Simulation summary

At the r²SCAN level, Cl2 O7 Sm2 Ta2 (C2/m) shows an elastic stiffness constant C44 of 59.4 GPa, an elastic stiffness constant C55 of 44.4 GPa, an elastic stiffness constant C66 of 68.6 GPa, an elastic stiffness constant C15 of -23.9 GPa, an elastic stiffness constant C25 of -1.3 GPa and an elastic stiffness constant C35 of -21.0 GPa.

At the r²SCAN level, F5 K1 Na1 Nb1 O1 (Pna21) shows an elastic stiffness constant C11 of 45.0 GPa, an elastic stiffness constant C12 of 26.9 GPa, an elastic stiffness constant C13 of 10.4 GPa, an elastic stiffness constant C22 of 48.3 GPa, an elastic stiffness constant C23 of 19.8 GPa and an elastic stiffness constant C33 of 64.4 GPa.

According to r2SCAN+rVV10, Ga1 Ru1 Sr2 (R3m) has an elastic stiffness constant C11 of 79.2 GPa, an elastic stiffness constant C12 of 42.7 GPa, an elastic stiffness constant C13 of 10.0 GPa, an elastic stiffness constant C33 of 31.9 GPa, an elastic stiffness constant C44 of 4.7 GPa and an elastic stiffness constant C14 of 1.8 GPa.

According to r2SCAN+U, Cr3 Mn1 O24 P6 (P1) has an elastic stiffness constant C44 of 50.0 GPa, an elastic stiffness constant C55 of 48.3 GPa, an elastic stiffness constant C66 of 64.9 GPa, an elastic stiffness constant C14 of -1.9 GPa, an elastic stiffness constant C15 of 4.2 GPa and an elastic stiffness constant C16 of -1.3 GPa.

According to r²SCAN, Ba4 O10 Ru3 (Cmce) has an elastic stiffness constant C44 of 51.4 GPa, an elastic stiffness constant C55 of 45.7 GPa and an elastic stiffness constant C66 of 44.3 GPa.

At the r2SCAN+U+rVV10 level, InCrSbF6 (P1) shows an elastic stiffness constant C24 of 4.2 GPa, an elastic stiffness constant C25 of -1.5 GPa, an elastic stiffness constant C26 of 0.3 GPa, an elastic stiffness constant C34 of 9.0 GPa, an elastic stiffness constant C35 of -1.3 GPa and an elastic stiffness constant C36 of 0.0 GPa.

At the r2SCAN+rVV10 level, C11H16ClNO2 (P-1) shows an elastic stiffness constant C11 of 21.2 GPa, an elastic stiffness constant C12 of 12.1 GPa, an elastic stiffness constant C13 of 11.2 GPa, an elastic stiffness constant C22 of 23.5 GPa, an elastic stiffness constant C23 of 15.7 GPa and an elastic stiffness constant C33 of 21.5 GPa.

According to r2SCAN+rVV10, ScCl3 (R-3) has an elastic stiffness constant C15 of 1.0 GPa.

According to r²SCAN, Ge3 Pd4 Sn1 Y2 (P-4m2) has an elastic stiffness constant C11 of 149 GPa, an elastic stiffness constant C12 of 83.9 GPa, an elastic stiffness constant C13 of 112 GPa, an elastic stiffness constant C33 of 159 GPa, an elastic stiffness constant C44 of 38.0 GPa and an elastic stiffness constant C66 of 38.7 GPa.

According to r²SCAN, AuAl (P21/m) has an elastic stiffness constant C46 of -0.5 GPa.

At the r²SCAN level, Co2 Hf1 Y1 Zn1 (Imm2) shows an elastic stiffness constant C44 of 24.7 GPa, an elastic stiffness constant C55 of 53.6 GPa and an elastic stiffness constant C66 of 55.7 GPa.

According to r²SCAN, Mn4 Nb5 P4 (I4/m) has an elastic stiffness constant C11 of 321 GPa, an elastic stiffness constant C12 of 82.6 GPa, an elastic stiffness constant C13 of 141 GPa, an elastic stiffness constant C33 of 313 GPa, an elastic stiffness constant C44 of 144 GPa and an elastic stiffness constant C66 of 101 GPa.

According to r²SCAN, La1 O6 Ta1 Ti1 (Pna21) has an elastic stiffness constant C44 of 104 GPa, an elastic stiffness constant C55 of 71.2 GPa and an elastic stiffness constant C66 of 93.8 GPa.

At the r²SCAN level, Pt1 Sn1 Ta6 (Pm-3) shows an elastic stiffness constant C11 of 381 GPa, an elastic stiffness constant C12 of 128 GPa and an elastic stiffness constant C44 of 60.4 GPa.

According to r²SCAN, Hf2ZrNiRh2Al3 (Amm2) has an elastic stiffness constant C11 of 189 GPa, an elastic stiffness constant C12 of 144 GPa, an elastic stiffness constant C13 of 147 GPa, an elastic stiffness constant C22 of 243 GPa, an elastic stiffness constant C23 of 98.5 GPa and an elastic stiffness constant C33 of 243 GPa.

According to r2SCAN+rVV10, C4H10N3O5P (P-1) has an elastic stiffness constant C11 of 31.7 GPa, an elastic stiffness constant C12 of 13.7 GPa, an elastic stiffness constant C13 of 13.3 GPa, an elastic stiffness constant C22 of 33.1 GPa, an elastic stiffness constant C23 of 22.2 GPa and an elastic stiffness constant C33 of 27.1 GPa.

According to r²SCAN, K2LiGaAs2 (Cmce) has an elastic stiffness constant C11 of 71.9 GPa, an elastic stiffness constant C12 of 14.9 GPa, an elastic stiffness constant C13 of 10.1 GPa, an elastic stiffness constant C22 of 40.2 GPa, an elastic stiffness constant C23 of 15.6 GPa and an elastic stiffness constant C33 of 65.8 GPa.

At the r²SCAN level, Ir1 La4 Rh2 (Fdd2) shows an elastic stiffness constant C44 of 19.2 GPa, an elastic stiffness constant C55 of 20.3 GPa and an elastic stiffness constant C66 of 19.8 GPa.

According to r2SCAN+rVV10, tetragonal thallium indium telluride (I4/mcm) has an elastic stiffness constant C11 of 41.0 GPa, an elastic stiffness constant C12 of 17.7 GPa, an elastic stiffness constant C13 of 16.1 GPa, an elastic stiffness constant C33 of 65.3 GPa, an elastic stiffness constant C44 of 16.4 GPa and an elastic stiffness constant C66 of 15.2 GPa.

At the r2SCAN+rVV10 level, Ag2 As1 Ba1 S4 (I222) (remark: elastically unstable) shows an elastic stiffness constant C44 of -1.8 GPa, an elastic stiffness constant C55 of 7.1 GPa and an elastic stiffness constant C66 of 10.0 GPa.

At the r2SCAN+U level, Ca2FeWO6 (P1) shows an elastic stiffness constant C44 of 38.5 GPa, an elastic stiffness constant C55 of 41.5 GPa, an elastic stiffness constant C66 of 64.6 GPa, an elastic stiffness constant C14 of -3.5 GPa, an elastic stiffness constant C15 of -4.2 GPa and an elastic stiffness constant C16 of 6.8 GPa.

At the r²SCAN level, In2 Nb1 Ti3 (Cmmm) shows an elastic stiffness constant C11 of 205 GPa, an elastic stiffness constant C12 of 49.0 GPa, an elastic stiffness constant C13 of 92.0 GPa, an elastic stiffness constant C22 of 214 GPa, an elastic stiffness constant C23 of 93.9 GPa and an elastic stiffness constant C33 of 164 GPa.

At the r²SCAN level, Ge5 Ni3 Pr2 (Ibam) shows an elastic stiffness constant C11 of 199 GPa, an elastic stiffness constant C12 of 86.0 GPa, an elastic stiffness constant C13 of 76.3 GPa, an elastic stiffness constant C22 of 176 GPa, an elastic stiffness constant C23 of 69.3 GPa and an elastic stiffness constant C33 of 184 GPa.

According to r²SCAN, Ba1 O8 Ru1 V2 (C2/m) has an elastic stiffness constant C46 of -8.2 GPa.

According to r²SCAN, Ba2RuPtGa6 (R-3m) has an elastic stiffness constant C11 of 126 GPa, an elastic stiffness constant C12 of 53.0 GPa, an elastic stiffness constant C13 of 55.6 GPa, an elastic stiffness constant C33 of 126 GPa, an elastic stiffness constant C44 of 52.5 GPa and an elastic stiffness constant C14 of -20.7 GPa.

According to r2SCAN+rVV10, platinous bromide (PtBr2) (R-3m) has an elastic stiffness constant C11 of 26.5 GPa, an elastic stiffness constant C12 of 15.3 GPa, an elastic stiffness constant C13 of 11.3 GPa, an elastic stiffness constant C33 of 21.0 GPa, an elastic stiffness constant C44 of 10.6 GPa and an elastic stiffness constant C14 of 5.0 GPa.

At the r²SCAN level, Cs2S5O16 (P21) shows an elastic stiffness constant C44 of 6.1 GPa, an elastic stiffness constant C55 of 6.8 GPa, an elastic stiffness constant C66 of 6.5 GPa, an elastic stiffness constant C15 of 0.7 GPa, an elastic stiffness constant C25 of 0.4 GPa and an elastic stiffness constant C35 of -1.4 GPa.

At the r²SCAN level, gamma-tellurium(IV) oxide shows an elastic stiffness constant C11 of 59.4 GPa, an elastic stiffness constant C12 of 6.8 GPa, an elastic stiffness constant C13 of 8.6 GPa, an elastic stiffness constant C22 of 56.1 GPa, an elastic stiffness constant C23 of 26.2 GPa and an elastic stiffness constant C33 of 51.2 GPa.

According to r²SCAN, Ag2 In2 S6 Si1 (Cc) has an elastic stiffness constant C44 of 16.8 GPa, an elastic stiffness constant C55 of 19.6 GPa, an elastic stiffness constant C66 of 17.0 GPa, an elastic stiffness constant C15 of -2.8 GPa, an elastic stiffness constant C25 of 0.9 GPa and an elastic stiffness constant C35 of -1.5 GPa.

According to r²SCAN, Al1 Ge1 Hf1 (Cmcm) has an elastic stiffness constant C44 of 58.9 GPa, an elastic stiffness constant C55 of 135 GPa and an elastic stiffness constant C66 of 79.7 GPa.

At the r2SCAN+rVV10 level, As1 Ba6 Sb3 (P21/c) shows an elastic stiffness constant C46 of -0.5 GPa.

According to r²SCAN, Ga3 Ir1 Y2 (Cm) has an elastic stiffness constant C46 of 13.5 GPa.